Calculated properties

r2SCAN+rVV10 run on orthorhombic NiCr₂ in Fmmm, no. 69 finished: unit cell volume (12 atoms) = 130.6 Å³
r2SCAN+U run on trigonal VSnSrF₆ in P3̄1c, no. 163 finished: unit cell volume = 287.1 Å³, number of formula units Z = 2, volume per atom = 15.95 Å³
DFT (PBEsol) run on MgHgZn2S4 in I-42m finished: unit cell volume = 342.4 Å³, number of formula units Z = 2, volume per atom = 21.40 Å³
PET-OMat-S (machine-learned potential) run on rhombohedral ordered GeSe₀.₅Te₀.₅ in R3̄m, no. 166 finished: unit cell volume (hexagonal axes, 12 atoms) = 298.5 Å³
r2SCAN meta-GGA run on half-Heusler ErNiBi in F-43m finished: cell volume V (Z = 4) = 262.9 Å³
B3LYP run on triclinic Al₁₆Cu₁₆PbTe₁₅S₁₆ in P1, no. 1 finished: volume of the conventional unit cell = 1534 Å³, number of atoms in the cell = 64
SevenNet-l3i5 (machine-learned potential) run on TlBr2I in P63/mmc finished: volume of the conventional unit cell = 402.6 Å³, number of atoms in the cell = 8, volume per atom = 50.32 Å³
SevenNet-0 (machine-learned potential) run on orthorhombic MgBaGe in Pnma, no. 62 finished: unit cell volume = 354.4 Å³, number of atoms in the cell = 12
SevenNet-l3i5 (machine-learned potential) run on monoclinic barium bismuthate in C2/m, no. 12 finished: volume of the unit cell (20 atoms) = 344.7 Å³, volume per atom = 17.23 Å³
vdW-DF3-opt2 run on rhombohedral SnPbTeSe in R3m, no. 160 finished: unit-cell volume (hexagonal axes, 12 atoms) = 367.9 Å³, volume per atom = 30.66 Å³
MACE-MPA-0 (machine-learned potential) run on monoclinic Mg₂GeO₂S₂ in Cm, no. 8 finished: cell volume (28 atoms) = 438.8 Å³, volume per atom = 15.67 Å³
SCAN+rVV10 run on tetragonal MoCaBa₂O₆ in I4/m, no. 87 finished: volume of the conventional unit cell = 292.3 Å³, number of atoms in the cell = 20
r2SCAN meta-GGA run on tetragonal CuPd₃Hf₂ in P4mm, no. 99 finished: cell volume V = 98.28 Å³, number of formula units Z = 1, volume per atom = 16.38 Å³
PBE+D3(BJ) run on monoclinic NbSSe in Cm, no. 8 finished: volume of the conventional unit cell (Z = 8) = 480.3 Å³
PET-OMat-S+D3(BJ) (machine-learned potential) run on CuPt-ordered GaP₀.₅As₀.₅ finished: conventional cell volume (hexagonal axes) = 258.3 Å³, number of atoms in the cell = 12, volume per atom = 21.52 Å³
r2SCAN meta-GGA run on orthorhombic CuLa₃Ge₂ in Pnma, no. 62 finished: unit-cell volume (24 atoms) = 644.6 Å³